Computed values

With DFT (r2SCAN), we obtain for TiNb3Co7Cu (R3m) (-1.5% uniaxial strain along [11-20]) an electronic density of states near the Fermi level (within about 0.4 eV) of 1.292 states/eV per atom, an E<sub>strain</sub> of 2.825 meV atom⁻¹ and a uniaxial stress (tension positive) of -4.947 GPa.
With DFT (PBEsol), we obtain for a neutral Si-site vacancy (next to 6 Ru and 3 Zr) in monoclinic ZrRuSi (Cc) (36-site supercell) (remark: doubtful: the average over energy may be far from the value at the Fermi level itself, and can even change the other way) an electronic density of states near the Fermi level (within about 0.4 eV) of 0.433 states/eV per atom.
With DFT (r2SCAN), we obtain for tetragonal Sc<sub>4</sub>Mn<sub>4</sub>Pb<sub>3</sub>Si (I4mm) an electronic density of states near the Fermi level (within about 0.4 eV) of 0.521 states/eV per atom, a degree of spin polarisation around E<sub>F</sub> of -38.09 %, a G<sub>VRH</sub> of 48.70 GPa, a Young's modulus E in the Hill approximation of 120.9 GPa, a maximum site-projected spin moment of 4.026 μB and an E<sub>mix</sub> (ref. ScMnPb and ScMnSi, both P4/nmm) of 42.89 meV atom⁻¹.
Calculations on trigonal Mg<sub>3</sub>CuAl<sub>3</sub>Ge<sub>2</sub> (P31m) with DFT-LDA yield an electronic density of states near the Fermi level (within about 0.4 eV) of 0.272 states/eV per atom.
With r²SCAN-L, we obtain for tetragonal MgZrPd<sub>2</sub> (I-4m2) an electronic density of states near the Fermi level (within about 0.4 eV) of 0.730 states/eV per atom.
Calculations on a neutral N interstitial in Ru2PtAl3 (Cmmm) (24-atom cell) with HISS+SOC yield an electronic density of states near the Fermi level (within about 0.4 eV) of 0.107 states/eV per atom.
With DFT (PBEsol), we obtain for hexagonal In<sub>2</sub>PAs (P-6m2) an electronic density of states near the Fermi level (within about 0.4 eV) of 0.400 states/eV per atom and an energy measured from that of the P-3m1 ordering with an unlike-pair fraction of 12% of -1.305 meV atom⁻¹.
With optPBE-vdW, we obtain for orthorhombic V<sub>2</sub>Co<sub>3</sub>Pt (Cmmm) an electronic density of states near the Fermi level (within about 0.4 eV) of 1.159 states/eV per atom.